crystal	space group	system	theory	remark	result
Ni-Pd compound NiPd5	No. 189	-	r²SCAN	-	lattice constant c 4.537 Å
copper fluoride CuF3	No. 182	(10-10) plane strained biaxially by -1%	r²SCAN	-	lattice constant c 4.409 Å; density 4.765 g/cm³; mean distance to the nearest neighbour 1.873 Å; shortest distance from F to its first shell of neighbours 1.871 Å; longest distance from F to its first shell of neighbours 1.882 Å; strain normal to the (10-10) plane 0.959 %
CsNO3	No. 160	-	PBEsol	doubtful	lattice constant c 10.33 Å